{"compound": "tetragonal SrGeS2", "space_group": "No. 123", "method": "DFT (r2SCAN)", "hole effective mass mh* harmonically averaged over directions [m₀]": 0.116, "GH [GPa]": 34.71, "Hill Young's modulus EH [GPa]": 87.22, "single-crystal elastic constant C11 [GPa]": 109.3, "single-crystal elastic constant C12 [GPa]": 49.40}
{"compound": "triclinic ZnAl3AsSe4", "space_group": "No. 1", "method": "DFT-PBEsol", "hole effective mass mh* harmonically averaged over directions [m₀]": 0.380}
{"compound": "MoSe2", "space_group": "P-6m2", "method": "DFT (LDA)", "hole effective mass mh* harmonically averaged over directions [m₀]": 1.301, "median optical transition energy [eV]": 3.698, "experimental value": "MoSe2 (phase not stated): hole mass = 0.67 m_e (monolayer, spin-resolved, lighter of two spin-split valence bands)"}
{"compound": "monoclinic Cu2MgGeS2Se2", "space_group": "No. 5", "method": "DFT (LDA)", "hole effective mass mh* harmonically averaged over directions [m₀]": 0.217}
{"compound": "PF4", "space_group": "P1", "method": "rev-vdW-DF2", "remark": "doubtful", "hole effective mass mh* harmonically averaged over directions [m₀]": 6.506}
{"compound": "orthorhombic WTeO6", "space_group": "No. 65", "system": "biaxially strained by +0.8% in the (100) plane", "method": "DFT-PBEsol", "remark": "doubtful", "hole effective mass mh* harmonically averaged over directions [m₀]": 1.688}
{"compound": "orthorhombic Al6P2As3Sb", "space_group": "No. 25", "method": "r²SCAN+rVV10", "hole effective mass mh* harmonically averaged over directions [m₀]": 0.317}
{"compound": "monoclinic C6H6S6", "space_group": "No. 14", "system": "at a pressure of 1.5 GPa", "method": "r²SCAN+D3(BJ)", "hole effective mass mh* harmonically averaged over directions [m₀]": 4.416}
{"compound": "rhombohedral Ga2B2P3Sb", "space_group": "No. 160", "method": "DFT-PBEsol", "hole effective mass mh* harmonically averaged over directions [m₀]": 0.236}
{"compound": "monoclinic MgH4O2I2", "space_group": "No. 12", "method": "r²SCAN+D3(BJ)", "hole effective mass mh* harmonically averaged over directions [m₀]": 0.936}
{"compound": "pyrite-type tin(IV) oxide", "method": "DFT-PBEsol", "remark": "doubtful", "hole effective mass mh* harmonically averaged over directions [m₀]": 2.273}
{"compound": "hexagonal SrNiO3", "space_group": "P63/mmc", "system": "at 3 GPa", "method": "TASK", "hole effective mass mh* harmonically averaged over directions [m₀]": 3.814}
{"compound": "Al3GaO4", "space_group": "C2", "system": "+2% biaxial strain in the (001) plane, other dimensions held", "method": "DFT-PBEsol", "hole effective mass mh* harmonically averaged over directions [m₀]": 1.122, "median optical transition energy [eV]": 6.211, "ΔE vs. the undeformed cell [meV per atom]": 8.815, "average of the two in-plane principal stresses (tension taken as positive) [GPa]": 5.553}
{"compound": "orthorhombic Ca2In2I5Cl", "space_group": "No. 38", "method": "vdW-DF-cx", "hole effective mass mh* harmonically averaged over directions [m₀]": 1.512, "mixing energy relative to CaInCl3 and CaInI3 in the Cmcm structure [meV per atom]": -4.838}
{"compound": "rhombohedral CaMg2WO6", "space_group": "No. 146", "method": "DFT-PBEsol", "remark": "doubtful", "hole effective mass mh* harmonically averaged over directions [m₀]": 4.256}
{"compound": "monoclinic C4H9Cl2F3O3PSSb", "space_group": "No. 14", "method": "rVV10", "hole effective mass mh* harmonically averaged over directions [m₀]": 3.509}
{"compound": "K3Ta2PO9", "space_group": "P-3m1", "method": "MVS", "remark": "doubtful", "hole effective mass mh* harmonically averaged over directions [m₀]": 1.346}
{"compound": "rhombohedral RbFeF6", "space_group": "No. 148", "method": "MS1", "hole effective mass mh* harmonically averaged over directions [m₀]": 4.714, "max. atomic spin moment ms [μ_B]": 2.360}
{"compound": "orthorhombic Na2PbCl4", "space_group": "No. 65", "method": "DFT (LDA)", "hole effective mass mh* harmonically averaged over directions [m₀]": 1.649}
{"compound": "monoclinic K4H2O2BrCl", "space_group": "No. 6", "method": "EV93", "remark": "doubtful", "hole effective mass mh* harmonically averaged over directions [m₀]": 5.011}
{"compound": "rhombohedral In2AlGaSe6", "space_group": "No. 160", "system": "+1.5% strain applied along the [11-20] axis", "method": "r²SCAN+D4", "hole effective mass mh* harmonically averaged over directions [m₀]": 0.711}
{"compound": "tetragonal LuSbO4", "space_group": "No. 141", "method": "DFT-PBEsol", "remark": "doubtful", "hole effective mass mh* harmonically averaged over directions [m₀]": 0.885}
{"compound": "rhombohedral ordered Sr0.5Ca0.5O", "space_group": "No. 166", "method": "DFT-PBEsol", "hole effective mass mh* harmonically averaged over directions [m₀]": 0.809}
{"compound": "monoclinic LiNb13O33", "space_group": "No. 12", "method": "r²SCAN+D3(BJ)", "hole effective mass mh* harmonically averaged over directions [m₀]": 7.887}
{"compound": "tetragonal K2CdGeSe4", "space_group": "No. 82", "method": "LAK", "hole effective mass mh* harmonically averaged over directions [m₀]": 0.797, "median optical transition energy [eV]": 5.886}
{"compound": "rhombohedral ZnCd3STe3", "space_group": "No. 160", "method": "PBEsol+U", "hole effective mass mh* harmonically averaged over directions [m₀]": 0.145}
{"compound": "VS2H", "space_group": "R3m", "system": "+3% uniaxial strain along [1-100], other dimensions held", "method": "rVV10", "hole effective mass mh* harmonically averaged over directions [m₀]": 2.644, "ΔE vs. the undeformed cell [meV per atom]": 7.271, "uniaxial stress (tension positive) [GPa]": 5.490}
{"compound": "rhombohedral ordered Hg0.5Zn0.5S", "space_group": "No. 160", "method": "PBEsol+D3(BJ)", "hole effective mass mh* harmonically averaged over directions [m₀]": 0.176}
{"compound": "AlGaTa2O8", "space_group": "Cm", "method": "DFT-PBEsol", "remark": "doubtful: two programs disagree under PBEsol", "hole effective mass mh* harmonically averaged over directions [m₀]": 2.982}
{"compound": "trigonal Fr3HF2", "space_group": "No. 164", "method": "DFT-PBEsol", "hole effective mass mh* harmonically averaged over directions [m₀]": 6.241, "GH [GPa]": 9.11, "Hill Young's modulus EH [GPa]": 23.41, "single-crystal elastic constant C11 [GPa]": 29.39, "single-crystal elastic constant C12 [GPa]": 11.14}
{"compound": "AuBSe2", "space_group": "I-42d", "method": "DFT-PBEsol", "remark": "doubtful: two programs disagree under PBEsol", "hole effective mass mh* harmonically averaged over directions [m₀]": 0.505}
{"compound": "BaZnGe2O6", "space_group": "R-3", "system": "on the lattice of SrZnGe2O6", "method": "WC", "hole effective mass mh* harmonically averaged over directions [m₀]": 1.681}